[r2SCAN] Cs2Pb2O3 (No. 160): total magnetic moment = 0.00 μB per formula unit
[r2SCAN] K2MgWO2(AsO4)2 (P1): magnetic moment = 0.00 μB per formula unit
[HSE06+D3(BJ)] VMoS3Se (No. 156): magnetic moment per formula unit = 0.99 μB
[r2SCAN] Ba2N (No. 164): total spin moment = 0.00 μB per formula unit
[r2SCAN] CdScTeS (No. 139): magnetic moment = 0.00 μB per formula unit
[PBEsol] La3AlO (No. 221): magnetic moment per formula unit = 0.00 μB
[r2SCAN] YFe5 (No. 191): magnetic moment = 11.32 μB/formula unit
[r2SCAN] ScMn2Ga4 (No. 139) (remark: other calculations of this phase find no net moment): total magnetic moment = 5.74 μB/formula unit
[PBE] CuCrAsI (No. 160) (remark: another spin order may be lower): total spin moment per formula unit = 3.0 μB
[r²SCAN+U] Ti2VO4 (P4322): total spin moment per formula unit = 0.00 μB
[r2SCAN] rock-salt MgS (Fm-3m): net moment = 0.00 μB/formula unit
[r2SCAN] Na2ZrTeO6 (R-3): magnetic moment = 0.00 μB/formula unit
[r2SCAN] CdHfF6 (No. 148): total magnetic moment per formula unit = 0.00 μB
[r2SCAN] LiMnNi4O8 (No. 119) (remark: another spin order may be lower): magnetic moment = 8.01 μB/formula unit
[r²SCAN+U] SrCrSn(PO4)3 (R-3): total spin moment per formula unit = 0.00 μB
[r2SCAN] Fe9Ir7 (No. 221): total magnetic moment = 36.27 μB per formula unit
[r2SCAN] Hg2GaC (No. 14): total spin moment = 0.00 μB/formula unit
[revPBE] LaIr3 (No. 166): total magnetic moment = 0.00 μB per formula unit
[LDA] Mn2SiSe4 (I-42m): net magnetic moment = 0.00 μB/formula unit
[LDA] Fe4PtNi (Pmmm): total magnetic moment = 11.42 μB/formula unit
[r²SCAN+U+rVV10] Na2TlVCl6 (No. 1): magnetic moment = 2.0 μB per formula unit
[PBE] CePtSi2 (No. 63): magnetic moment = 0.39 μB per formula unit
[TM] Heusler FeCo2Sn: total magnetic moment per formula unit = 5.88 μB
[r²SCAN+rVV10] YAl7Si16O40(O2)4 (No. 1): total magnetic moment = 0.00 μB/formula unit
[r2SCAN] In2Ti5N4 (No. 164): total spin moment per formula unit = 0.00 μB
[r²SCAN+rVV10] Ce2N2Te (No. 139): magnetic moment per formula unit = 0.00 μB
[r²SCAN+rVV10] SrAg2SiS4 (No. 121): total magnetic moment per formula unit = 0.00 μB
[r2SCAN] Ti2NbSe (No. 129) (remark: the magnetic order is undecided): magnetic moment per formula unit = 0.00 μB
[r²SCAN+U] Li5Ni2Fe2O10 (C2): net magnetic moment = 7.00 μB per formula unit
[r2SCAN] Ti6VFe2Pt3N3 (C2/m) (remark: another spin order may be lower): total magnetic moment = 6.11 μB per formula unit
[r2SCAN] SrReF6 (R-3m) (remark: another spin order may be lower): total magnetic moment per formula unit = 3.00 μB
[r2SCAN] Sr2Ag3US6 (No. 12): net magnetic moment = 0.00 μB/formula unit